First-principles data

We ran HSE06+D3 on monoclinic C$_{6}$H$_{6}$Se$_{4}$ [#4] (at a pressure of 0.5 GPa) and found that its longest H bond length in the first coordination shell is 1.097 Å and its change in cell volume is -5.242 %.